First-principles data

[r2SCAN] Co7Pd in P-6m2: magnetic moment = 13.09 μB per formula unit
[r2SCAN] AlV3O9 in C2/c: magnetic moment = 0.00 μB per formula unit
[r2SCAN] NaTiPdAgBi2 in I212121: magnetic moment = 0.00 μB per formula unit
[PBEsol] MnCo7 in P-6m2 (remark: doubtful): magnetic moment = 6.23 μB per formula unit
[PBE+U] NaBe3FeF9 in P-6c2 (remark: another spin order may be lower): magnetic moment = 4.00 μB per formula unit
[PBEsol] Ba2OsAs2 in I4/mmm: magnetic moment = 0.25 μB per formula unit
[r²SCAN+rVV10] HgGeSe in P21/m: magnetic moment = 0.00 μB per formula unit
[r²SCAN+rVV10] Zn2AsBr in Pbam: magnetic moment = 0.00 μB per formula unit
[r2SCAN] rhodium monoxide in R-3m (remark: the magnetic order is undecided): magnetic moment = 0.3 μB per formula unit
[r²SCAN+U+rVV10] vanadium tetrafluoride in P21/c: magnetic moment = 0.00 μB per formula unit
[r2SCAN] FeNi2CuN in P4/mmm (remark: other calculations of this phase find no net moment): magnetic moment = 3.26 μB per formula unit
[r²SCAN+rVV10] Pd2Pb2Ge in I4/mmm: magnetic moment = 0.00 μB per formula unit
[HLE17] Co6CuPd in Pmm2 (remark: another spin order may be lower): magnetic moment = 10.39 μB per formula unit
[r2SCAN] CaGdPt4 in F-43m (remark: the magnetic order is undecided): magnetic moment = 7.23 μB per formula unit
[PBEsol] V3Te in Pm-3n: magnetic moment = 0.00 μB per formula unit
[rev-vdW-DF2] GaReNCl7 in Cm: magnetic moment = 0.00 μB per formula unit